formula  symmetry  method  result
Fe3Al2Si4  #63  r2SCAN  resistivity at 300 K 18.0 μΩ cm
Cs2Mg2CuAgSe4  C2/m  WC  highest zone-centre vibration of the computed cell 352.2 cm⁻¹